Computed values

When orthorhombic KHf2Zr4As3Te6 in Amm2 is calculated with r2SCAN, the conventional cell volume is 986.6 Å³ and the number of atoms in the cell is 32.
We ran r2SCAN on monoclinic Pb3GeSn2 in Cm and found that its unit cell volume is 435.0 Å³, its number of formula units Z is 2 and its volume per atom is 36.25 Å³.
When orthorhombic AlCoAg14 in Cmmm is calculated with EAM (force field), the unit-cell volume (Z = 2) is 533.2 Å³.
When orthorhombic SrLuCuS3 in Cmcm is calculated with PBEsol, the unit-cell volume (Z = 4) is 486.1 Å³ and the volume per atom is 20.26 Å³.
We ran GFN1-xTB (tight binding) on trigonal InGa3As4 in P3m1 and found that its volume of the conventional unit cell is 194.9 Å³ and its number of formula units Z is 1.
We ran PBEsol on orthorhombic Cs2PbSb2 in Ibam and found that its unit cell volume is 944.3 Å³ and its number of atoms in the cell is 20.
When trigonal Cd3Hg3Se5Te in P3m1 is calculated with r2SCAN, the volume of the conventional unit cell (Z = 1) is 362.4 Å³.
We ran PBEsol on Pt3Sb2 in Ibam and found that its volume of the conventional unit cell (20 atoms) is 378.2 Å³ and its volume per atom is 18.91 Å³.